First-principles data

Q: What does DFT (r2SCAN) give for Ta₂Cr₃Cu (P6₃/mmc, #194)?
A: The reflectance (450 nm) is 58 %, the reflectance (550 nm) is 61 %, the reflectance (633 nm) is 62 % and the reflectance (650 nm) is 62 %.

Task: estimate the r²SCAN+rVV10 result for CoVSe₄ (Cm, #8).
Answer: reflectance (450 nm) 40 %, reflectance (550 nm) 44 %, reflectance (633 nm) 44 % and reflectance (650 nm) 44 %